Q: What does optB88-vdW give for orthorhombic Al₅N₄P (space group Imm2, No. 44)?
A: The density of states N(E) averaged over approximately E_F ± 0.2 eV is 0.049 states/eV per atom.

Q: What does HSE12 give for a sheet of Po2Bi2S (two layers, parallel, Po over Po)?
A: The E_vac − E_CBM is 4.20 eV.

Task: estimate the r²SCAN result for hexagonal Zr₄InGaC₂ (space group P-6m2, No. 187).
Answer: bare plasma frequency ω_pl 3.79 eV, v_F,rms 5.93 ×10⁵ m/s, product of resistivity and mean free path 21.0 ×10⁻¹⁶ Ω m², minimum unscreened plasma frequency 1.44 eV, Drude plasma energy (maximum over directions) 4.52 eV and ρλ product along the best axis 15.1 ×10⁻¹⁶ Ω m²

Task: estimate the r²SCAN result for Mg6Ga12Sn (space group R-3).
Answer: Ga 4s PDOS at E_F (states/eV/Ga atom) 0.084, Ga 4p PDOS at E_F (states/eV/Ga atom) 0.40, Sn 5s PDOS at E_F (states/eV/Sn atom) 0.083 and Sn 5p PDOS at E_F (states/eV/Sn atom) 0.34

Task: estimate the r²SCAN result for AgGa8Al2 (space group P4/mmm).
Answer: Ag 4d orbital occupancy per atom 9.7, silver 4d band centre (filled states only, Fermi level at zero) -5.42 eV, Ga 4s orbital occupancy per atom 1.2, gallium 4s band centre (filled states only, Fermi level at zero) -5.60 eV, Ga 4p orbital occupancy per atom 1.9 and gallium 4p band centre (filled states only, Fermi level at zero) -4.33 eV

Task: estimate the r²SCAN result for Zr7Ir3 (space group P63mc) (remark: metallic, and in good metals electrons carry most of the heat).
Answer: B/G ratio 3.35, speed of sound (longitudinal) 4.26 km/s, shear-wave speed c_s 1.97 km/s, average sound speed v_avg 2.22 km/s, Debye temperature θ_D 238 K and minimal lattice thermal conductivity (k_min) 0.60 W/m-K

Task: estimate the r²SCAN+rVV10 result for TcSO6F (space group P21/c).
Answer: in-plane electron mass 15 m_0, electron effective mass for density of states calculations 18 m_0, effective density of states in the conduction band at 300 K 1.9e+21 cm^-3, energy separation between the two lowest conduction bands 0.00 eV, m_h* 9.9 m_0 and in-plane hole mass 7.0 m_0

Task: estimate the r²SCAN+rVV10 result for HgZn2Te2S (space group Cmc21).
Answer: density ρ 6.35 g cm⁻³, formation energy ΔE_cp relative to the most competing phases 82 meV atom⁻¹ and E_coh 2.49 eV per atom